First-principles data

* LiCoF₄ (P2₁/c): r²SCAN+U vibrational Helmholtz free energy at 50 K 56 meV per atom, vibrational Helmholtz free energy at 100 K 55 meV per atom, vibrational Helmholtz free energy at 200 K 45 meV per atom, vibrational Helmholtz free energy at 298 K 27 meV per atom, vibrational Helmholtz free energy at 600 K -67 meV per atom, vibrational Helmholtz free energy at 1000 K -248 meV per atom
* MgPd₄PtAs (P4/mmm): r²SCAN ΔHf -0.54 eV/atom
* A15 Mo₃Ga: r²SCAN stiffness matrix element C11 454 GPa, stiffness matrix element C12 138 GPa, stiffness matrix element C44 110 GPa
* R3m InSe(0001) contacted by Fm-3m Ca(111): r²SCAN+rVV10 with HSE06 band edges (remark: this method failed a lab check: a barrier's change between two metals on one substrate) n-type Schottky barrier 0.960 eV, p-type Schottky barrier 0.164 eV
* Sc₃PtGa₂Al₃ (P-62m): r²SCAN plasma frequency 2.40 eV, root-mean-square Fermi velocity 4.01 ×10⁵ m/s, resistivity–mean free path product (ρλ) 36.2 ×10⁻¹⁶ Ω m², lowest Drude plasma frequency 2.08 eV, maximum plasma energy ħω_p 2.93 eV, best-axis ρλ 23.6 ×10⁻¹⁶ Ω m²
* Na3CuAs3 (C2/m): r²SCAN N_3d(EF) of Cu in states/(eV·Cu atom) 0.20, N_4s(EF) of As in states/(eV·As atom) 0.015, N_4p(EF) of As in states/(eV·As atom) 0.45
* OsP4 (C2221): HSE calculated band-gap energy 1.38 eV; vs measured: OsP4 (r, CdP4 type, P21/c): band gap = 0.4 eV (powder, 300 to 500 K, thermal gap, twice the resistivity activation energy, resistivity vs temperature)
* HfVP (P-62m): DFT-LDA (remark: doubtful: it includes the strain energy of another functional's geometry) ΔHf -1.09 eV/atom
* BaAgZn₂ (Pmmn): r²SCAN mean Ba Bader volume 31.5 Å³, mean Ag Bader volume 27.4 Å³, mean Zn Bader volume 21.6 Å³
* La₃ZnAl₂ (P-3m1): r²SCAN absorption cross section per particle volume (C_abs/V) for a small sphere immersed in water, 400 to 700 nm 14 μm²/μm³, absorption cross section per particle volume (C_abs/V) for a small sphere immersed in water, 700 to 1350 nm 3.7 μm²/μm³
* a-GeTeSe (atomic ratio Ge:Te:Se = 19:37:44): r²SCAN with HSE06's shift (remark: a learned potential made the glass; this method failed a lab check: Tauc gap, between like materials) calculated optical band gap (Tauc) 0.990 eV
* Ru(0001) on NaCl(110) (rock salt structure): r²SCAN+rVV10 interlayer distance at the interface 2.67 Å
* Li₂AgPtCl₈ (P-1): r²SCAN volume 23.6 Å3/atom
* CaFeSn(PO₄)₃ (R3c): r²SCAN+U bulk elastic modulus 133 GPa
* GaAl₂N₂As (I-4m2): HSE mean density of states in a window of roughly ±0.2 eV centred on EF 0.065 states/eV per atom
* VMo₂ (C2/m): r²SCAN volume 14.8 Å3/atom
* YZr₃N₄ (Cmmm), (201) facet, top layer YZr₃N₄, then YZr₃N₄: r²SCAN surface energy per unit area 1.46 J m-2
* Ba₂LaZn₂TaO₈ (P4/mmm): r²SCAN + spin-orbit coupling (remark: The undoped crystal's own electrons and holes change the coefficient by 10 μV/K or more up to 10¹⁸ per cm³ at 300 K, up to 10¹⁹ at 600 K and up to 10²⁰ at 900 K, and the second set's often at heavier doping and lower temperature too. Those values, of which some even have their sign reversed, hang on the gap, and on giving electrons and holes the same relaxation time. r2SCAN usually makes a gap too narrow. HSE06 gives these bands a gap of 1.27 eV) Seebeck coefficient α at 300 K without doping -136 μV/K, Seebeck coefficient α at 600 K without doping -67 μV/K, Seebeck coefficient α at 900 K without doping -42 μV/K
* BaPd₅As₂ (Immm): r²SCAN mean net atomic charge of Ba from Bader analysis 1.32 e, mean net atomic charge of Pd from Bader analysis -0.21 e, mean net atomic charge of As from Bader analysis -0.12 e
* TlBa₂InO₅ (Ima2): r²SCAN shifted to the HSE06 gap calculated onset–gap separation (E_onset − E_gap) 0.87 eV, direct-transition absorption onset at α = 10 × 10⁴ cm⁻¹ 2.89 eV, direct optical absorption coefficient α at λ = 589 nm 0.012 per μm, ideal solar cell efficiency for a 0.5 μm thick absorber with direct absorption only 9.4 %
* TlCuSe (P4/nmm): r²SCAN+rVV10 density of states at the Fermi level with spin-orbit coupling 0.03 per eV per atom
* BiB₄O₆(OH)₃ (P-1): r²SCAN+rVV10 stiffness matrix element C45 -1.3 GPa, stiffness matrix element C46 -8.0 GPa, stiffness matrix element C56 19.9 GPa
* Cu2CdGeTeSe3 (Cm), Se vacancy, site 4b at 0.35 0.27 0.22, in the growth that favours it most: r²SCAN+rVV10 with HSE06 band edges (remark: further charges may be stable) midgap formation energy 1.71 eV
* a-ZrO₂ with a LaW metal gate: r²SCAN (remark: a learned potential made the glass) work function of the separated electrode 2.71 eV, ideal work of separation with unrelaxed surfaces 3.39 J m-2